DFT results

At the r²SCAN+U level, Na3MgMn2O6 in P1 shows a pressure derivative of the band gap of 0.4 meV/GPa, a theoretical slope of Eg versus the natural logarithm of volume of -0.05 eV, a theoretical direct band gap deformation potential ∂Eg,dir/∂ln V of -0.01 eV, a d ln μ/d ln V of the magnetic moment μ of 0.27 and a bulk modulus B of 118 GPa.

According to r²SCAN+rVV10, Ca3Te2S in P-3m1 has a pressure derivative of the band gap of -66.2 meV/GPa, a theoretical slope of Eg versus the natural logarithm of volume of 3.13 eV, a theoretical direct band gap deformation potential ∂Eg,dir/∂ln V of 1.83 eV and a bulk modulus B of 47.3 GPa.